r²SCAN run on LaN6NbTa2 [P-1, triclinic] finished: cell volume (20 atoms) = 282.0 Å³
HSE run on Ga4Mn [Im-3m, cubic] (remark: not the ground state) finished: cell volume = 174.2 Å³, number of formula units Z = 2, volume per atom = 17.42 Å³
r²SCAN run on Ag2F5H2 [Immm, orthorhombic] finished: cell volume = 239.8 Å³, number of atoms in the cell = 18
r2SCAN+rVV10 run on HfNbTe6Zr [P3m1, trigonal] finished: cell volume (Z = 1) = 265.1 Å³, volume per atom = 29.46 Å³
GGA-PBEsol run on HfNb2P [Cmcm, orthorhombic] finished: cell volume (Z = 4) = 271.8 Å³
r2SCAN+rVV10 run on B6CLi [Amm2, orthorhombic] finished: cell volume (Z = 4) = 237.1 Å³
GGA-PBEsol run on Be4STe3 [P-43m, cubic] finished: cell volume = 159.5 Å³, number of formula units Z = 1
r²SCAN run on CaMg5P4 [P-3m1, trigonal] finished: cell volume (10 atoms) = 204.8 Å³, volume per atom = 20.48 Å³
r²SCAN run on CoTaV [Amm2, orthorhombic] finished: cell volume (Z = 8) = 328.8 Å³
r2SCAN+U run on Cr3O4Sr [Pm-3n, cubic] finished: cell volume (Z = 2) = 193.4 Å³, volume per atom = 12.09 Å³
r²SCAN run on AgAl4Ca [Cmcm, orthorhombic] finished: cell volume = 464.6 Å³, number of atoms in the cell = 24
r2SCAN+U run on As2Ba2O9V [P2_1, monoclinic] finished: cell volume = 421.7 Å³, number of atoms in the cell = 28
PW91 run on Mg2O3Zn [Immm, orthorhombic] finished: cell volume = 118.6 Å³, number of atoms in the cell = 12
r²SCAN run on CaCuHgF7 [R-3] finished: cell volume (hexagonal axes) = 899.4 Å³, number of formula units Z = 6, volume per atom = 14.99 Å³
r2SCAN+rVV10 run on Ni3GaAs3 [Pmn21] finished: cell volume = 207.9 Å³, number of formula units Z = 2
GGA-PBE run on CO4Ti [Pmn2_1, orthorhombic] finished: cell volume = 163.7 Å³, number of atoms in the cell = 12
r²SCAN run on GdZn2 [Imma] finished: cell volume = 241.3 Å³, number of formula units Z = 4
HSE06+D3 run on ClMnO3 [Cmc2_1, orthorhombic] finished: cell volume = 384.9 Å³, number of formula units Z = 4, volume per atom = 19.25 Å³
r²SCAN run on Al13Ti7 [P4/mmm, tetragonal] finished: cell volume (Z = 1) = 318.6 Å³
r²SCAN run on Ba3Ge3SeSn [Pnma, orthorhombic] finished: cell volume = 1071 Å³, number of formula units Z = 4
PBE0 run on B2BaHfO6 [R-3c, rhombohedral] finished: cell volume (hexagonal axes) = 786.0 Å³, number of formula units Z = 6
SevenNet-0 (machine-learned potential) run on ferroelectric LiO3Ta [R3c, rhombohedral] finished: cell volume (hexagonal axes, 30 atoms) = 326.5 Å³, volume per atom = 10.88 Å³
r²SCAN run on LiMgPt3Zn [P3m1, trigonal] finished: cell volume = 84.06 Å³, number of formula units Z = 1
r2SCAN+rVV10 run on F3Y [P6_3/mmc, hexagonal] finished: cell volume = 86.40 Å³, number of atoms in the cell = 8